First-principles data

Crystal & Symmetry & Case & Method & Result \\
\hline
zircon-type HfSiO$_4$ & - & [110]–[001] shear strain: +3% & DFT-r2SCAN & ⟨d$_{NN}$⟩ 1.701 Å; minimum first-shell coordination distance d$_{min}$ of O 1.619 Å; largest O–ligand distance in the first coordination shell 1.628 Å \\
orthorhombic NiRuCu$_3$ & #44 & [010]–[100] shear strain: +1.12% & DFT-r2SCAN & ⟨d$_{NN}$⟩ 2.502 Å; minimum first-shell coordination distance d$_{min}$ of Cu 2.479 Å; largest Cu–ligand distance in the first coordination shell 2.645 Å \\